DFT (r2SCAN) predicts that Ni2PtSn4 (R-3m) has an energy above hull of 2 meV/atom, a cohesive energy of 4.31 eV/atom, a states at Fermi level of 0.31 per eV per atom, an unenhanced Sommerfeld coefficient of 5.11 mJ/(mol K²), a density of 9.77 g/cm³ and a formation energy with spin-orbit coupling of -0.294 eV/atom.